Computed values

YSi/BeTe(001) stack / r²SCAN with HSE06 band edges (remark: this method failed a lab check: a barrier's change between two contacts on one III–V crystal; this method failed a lab check: a barrier's change between two nitrides or other such compounds on Si or Ge) / electron Schottky barrier: 1.26 eV / hole Schottky barrier: 1.15 eV